Simulation summary

Task: estimate the r²SCAN result for a neutral Pd vacancy in UPd2Al3 [P6/mmm].
Answer: energy of a vacancy of the most electronegative element 2.49 eV and change of the net moment by a vacancy 0.21 μB